Calculated properties

| formula | space group | functional | temperature derivative of thermal pressure in the a direction at 300 K [MPa/K] | b-axis thermal pressure coefficient at 300 K [MPa/K] | c-axis thermal pressure coefficient at 300 K [MPa/K] |
|---|---|---|---|---|---|
| FeB-type HfSi | Pnma | r²SCAN | 3.5 | 3.5 | 3.4 |
| La3V2N6 | I4/mmm | r²SCAN | 4.3 | 4.3 | 4.1 |
| orthorhombic MgGeN₂ | Pna2₁ | r²SCAN | 2.1 | 2.5 | 1.8 |
| TiRu3O8 | Immm | r²SCAN | 4.2 | 3.5 | 3.0 |
| BaAlGe | P6̄m2 | r²SCAN | 1.8 | 1.8 | 3.7 |